## RbI₃ [Pnma, No. 62], Te substituting for I, Wyckoff 4c, x = 0.13, y = 0.25, z = 0.54
r2SCAN+rVV10 with HSE06 band edges results
remark: further charges may be stable
emission bandwidth at 300 K for electron capture by a center of charge 0: 0.41 eV

## Sr₂RhZn₃Sn₄ [P4̄m2, No. 115]
DFT (r2SCAN) results
unscreened plasma energy of the conduction electrons: 4.96 eV
lowest principal unscreened plasma frequency: 3.04 eV
lowest plasmon frequency: 12.35 eV
solar energy absorption of an opaque layer: 38 %
visible transmittance T_vis at a film thickness of 10 nm: 26 %
hyperbolic bandwidth: 0.00 eV

## LaAuS₂ [Pc, No. 7]
r2SCAN+rVV10 results
calculated direct band gap with SOC: 2.01 eV

## W2Ir4CuNi [P4/nmm], +1.5% biaxial strain in the (001) plane
DFT-PBEsol results
V/N: 14 Å³ per atom

## KErO₂ [R3̄m, No. 166], Er vacancy
r2SCAN with HSE06 band edges results
zero-phonon transition energy for electron capture by the q = -2 defect: 3.37 eV
reorganization energy for electron capture by the q = -2 defect: 1.13 eV
average vibrational quantum for electron capture by a centre of charge -2: 41 meV
Huang–Rhys factor S (lower bound, electron capture, q = -2): 27.7
classical nonradiative multiphonon (NMP) barrier for electron capture in charge state -2: 1.12 eV
PL peak position for radiative electron capture by the -2 charge state: 2.25 eV

## Ba₃Nb₂MoO₉ [P3̄m1, No. 164]
r2SCAN+U results
intraband plasma frequency: 2.33 eV
RMS Fermi velocity: 4.34 ×10⁵ m/s
ρλ: 41.6 ×10⁻¹⁶ Ω m²
ħω_p,min: 2.02 eV
maximum plasma frequency: 2.47 eV
ρ0λ along the best axis: 38.2 ×10⁻¹⁶ Ω m²

## Na₃ScCr₂Te₆ [C2/m, No. 12]
r2SCAN+rVV10 shifted to the HSE06 gap results
calculated absorption threshold measured from the band-gap energy: 0.54 eV
photon energy at which the direct absorption coefficient reaches 10 μm⁻¹: 1.48 eV
coefficient of direct absorption for 589 nm light: 16 per μm
ideal solar cell efficiency η (thickness L = 0.5 μm, direct absorption): 18.5 %

## Ti₂Rh₅Ir [Pbam, No. 55]
DFT (r2SCAN) results
electric field gradient (EFG) Vzz at titanium nuclei: 0.26 ×10²¹ V/m²
electric field gradient asymmetry η at the titanium nucleus: 0.44
Ti quadrupolar coupling magnitude: 1.58 MHz
highest-frequency Ti NQR line: 0.331 MHz